Computed values

crystal; method; work of separation [J/m²]; shortest distance across [Å]; interface dipole [eV]
Sr₃Ti₂O₇(001) [I4/mmm] on ZnAs₂(100) [P2₁/c]; r2SCAN+rVV10; 0.62; 2.03; -2.58